{"formula": "Ca2Y2TeSe3", "sg": "R-3m", "xc": "r²SCAN", "spectral width of the transparent region above the lowest plasmon frequency [eV]": 0.00, "bandwidth of hyperbolic dispersion [eV]": 0.80, "chroma C*": 31, "color coordinate L*": 53, "a*": 24, "b* value": 20}